Computed values

compound  space group  system  method  remark  result
Pd2MnSn  P4/mmm  -  DFT (r2SCAN)  -  density of states at the Fermi level with spin-orbit coupling 0.39 per eV per atom
IrFeBaP2  I-4m2  -  DFT (r2SCAN)  -  worst-axis resistivity scaling figure of merit ρ_0 × λ 38.5 ×10⁻¹⁶ Ω m²
DyTlTe2  R-3m  -  r2SCAN and r2SCAN+rVV10  -  static relative permittivity 20.4
LiCo(PO4)F  P-1  -  r2SCAN+U  -  magnetic moment 0.00 μ_B/atom
ZnCa5O6  C2/m  zinc on the calcium site, on the 4g position, fractional coordinates 0, 0.34, 0  r2SCAN with HSE06 band edges  further charges may be stable  (+/0) defect level above the top of the valence band 0.98 eV; donor ionization energy (+/0) 4.17 eV
Ru4SrGe6  I-42m  -  DFT (r2SCAN)  -  principal EFG component V_zz at the Sr site 7.05 ×10²¹ V/m²; electric field gradient asymmetry η at the strontium nucleus 0.00; magnitude of e²qQ/h at the Sr site 52.0 MHz; position of the highest-frequency peak in the strontium NQR spectrum 8.67 MHz; principal EFG component V_zz at the Ru site 5.84 ×10²¹ V/m²; electric field gradient asymmetry η at the ruthenium nucleus 0.50
TiCo10B3  Fm-3m  -  DFT (r2SCAN)  -  local magnetic moment on Ti -0.41 μB; local magnetic moment on B -0.10 μB
InMg5Sc2  Amm2  -  DFT (r2SCAN)  -  avg. Bader vol. (Sc) 16.8 Å³; avg. Bader vol. (Mg) 15.9 Å³; avg. Bader vol. (In) 47.5 Å³
Al2BAs3  P3m1  at 3 GPa  DFT-PBEsol  -  atomic volume 19.2 Å³ per atom
VSe3  P21/m  -  r2SCAN+rVV10 shifted to the HSE06 gap  -  long-wavelength limit of the optical refractive index n_∞ 3.66; high-frequency relative permittivity 13.4; index of refraction n for 589 nm light 4.27; long-wavelength refractive-index anisotropy 1.073; 589 nm birefringence 1.204; direct-transition absorption onset at α = 1 × 10⁴ cm⁻¹ 0.98 eV
a-Ti0.6Hf0.4O2–single-layer WSe2 interface  -  -  dielectric-dependent PBE0  a learned potential made the glass; this method failed its lab check  calculated insulator bandgap E_g 4.914 eV
Sr2PdIrO6  C2/m  at 300 K  DFT (r2SCAN)  -  phonon thermal conductivity 6.5 W/mK; κ_lat without phonon-isotope scattering 6.5 W/mK; κ_ph with boundary scattering for 100 nm grains 4.1 W/mK; lattice heat diffusivity 2.6 mm²/s; isochoric heat capacity per unit volume 2.45 MJ/(m³ K); C_v-weighted anharmonic phonon linewidth as % of frequency 2.2
AlInCu2Ni2Ti2  P-4m2  -  hybrid DFT (HSE06)  -  formation enthalpy -0.39 eV/atom
AlInZnSe4  I-4  -  r2SCAN+rVV10  -  bulk modulus 42 GPa
GaAgCa2F8  Cmmm  -  DFT (r2SCAN)  -  principal EFG component V_zz at the Ag site 12.3 ×10²¹ V/m²; electric field gradient asymmetry η at the silver nucleus 0.97; principal EFG component V_zz at the Ca site 2.42 ×10²¹ V/m²; electric field gradient asymmetry η at the calcium nucleus 0.68; magnitude of e²qQ/h at the Ca site 2.39 MHz; position of the highest-frequency peak in the calcium NQR spectrum 0.486 MHz
Ni3InSn2  P6/mmm  -  PBEsol+DMFT at 600 K with a fixed double counting  -  magnetic-ion contribution to the states at the poorer edge of the DMFT gap (0 if there is no gap or a wide band sets it) 0.00 %
Cu2AgPSe4  I-42m  (001) face, terminated by a half layer of Cu, with 2 Se beneath, from the bulk band edges  hybrid DFT (HSE06)  -  E_vac − E_CBM 3.97 eV
Mo3NbSe7Te  P3m1  at p = 4.5 GPa  rVV10  -  density of electronic states g(E) within roughly 0.4 eV on either side of the Fermi level 0.281 states/eV per atom
Al2GaPdLa  Imm2  -  DFT (r2SCAN)  -  ε_2 at 0.5 eV excluding the intraband (Drude) term 50; ε_2 at 0.75 eV excluding the intraband (Drude) term 43; ε_2 at 1 eV excluding the intraband (Drude) term 34; ε_2 at 1.25 eV excluding the intraband (Drude) term 27; ε_2 at 1.5 eV excluding the intraband (Drude) term 29; ε_2 at 2 eV excluding the intraband (Drude) term 17
Pd5Ta  P2/m  -  optB86b-vdW  -  density of electronic states g(E) within roughly 0.4 eV on either side of the Fermi level 0.535 states/eV per atom
CuAu-I ordered GaInAs2  -  -  r2SCAN+rVV10  -  shortest Ga–As distance 2.47 Å; shortest In–As distance 2.61 Å
ZnHg2CdTe4  I-4  -  hybrid DFT (HSE06)  -  atomic volume 33.6 Å³ per atom
Al2ZnNi5  Cmmm  -  DFT (r2SCAN)  -  elastic stiffness constant C44 121 GPa; elastic stiffness constant C55 140 GPa; elastic stiffness constant C66 144 GPa
VCr3GaTe8  R3m  -  r2SCAN+rVV10  -  magnitude of e²qQ/h at the Cr site 2.45 MHz; position of the highest-frequency peak in the chromium NQR spectrum 1.32 MHz; principal EFG component V_zz at the V site 1.38 ×10²¹ V/m²; electric field gradient asymmetry η at the vanadium nucleus 0.00; magnitude of e²qQ/h at the V site 1.73 MHz; position of the highest-frequency peak in the vanadium NQR spectrum 0.371 MHz